Formula & Symmetry & Method & Result \\
\hline
SrAl$_{2}$ZrO$_{6}$ & I$\bar{4}$2m & rigid-ion Morse (force field) & unit-cell volume (Z = 2) 206.6 Å³ \\
Ba$_{2}$HgTe$_{3}$ & Cmcm & r²SCAN+rVV10 & unit cell volume (24 atoms) 918.0 Å³; volume per atom 38.25 Å³ \\
Eu$_{2}$PtNi$_{4}$B$_{3}$ & P4/mbm & PBE+U & volume of the unit cell 308.2 Å³; number of formula units Z 2 \\
cristobalite-type BPO$_{4}$ & - & DFT-PBEsol & unit-cell volume (Z = 2) 128.3 Å³; volume per atom 10.69 Å³ \\
LuTa$_{4}$B$_{4}$ & Immm & DFT-PBE & unit cell volume 234.0 Å³; number of formula units Z 2 \\
(C$_{3}$AsN$_{3}$F$_{8}$)$_{3}$(C$_{3}$AsN$_{3}$IF$_{7}$) & P1 & rev-vdW-DF2 & cell volume V (60 atoms) 848.4 Å³ \\
B1 TiC & - & DFT-r2SCAN & cell volume V (Z = 4) 81.35 Å³ \\
Rb$_{3}$TlPb$_{4}$O$_{6}$ & R3 & DFT-r2SCAN & unit cell volume (hexagonal axes) 1005 Å³; number of atoms in the cell 42; volume per atom 23.93 Å³ \\
Co$_{5}$Al$_{2}$Te$_{3}$ & P$\bar{3}$m1 & r²SCAN+rVV10 & volume of the conventional unit cell (80 atoms) 1325 Å³ \\
Ir$_{3}$CuN & Pm$\bar{3}$m & DFT-PBEsol & unit cell volume (Z = 1) 64.32 Å³ \\
Zr$_{5}$Mn$_{4}$Fe & P4/mmm & DFT-r2SCAN & cell volume V 185.7 Å³; number of formula units Z 1 \\
CuPb$_{4}$S$_{2}$Te$_{3}$ & I4mm & DFT-PBEsol & unit-cell volume 570.4 Å³; number of atoms in the cell 20 \\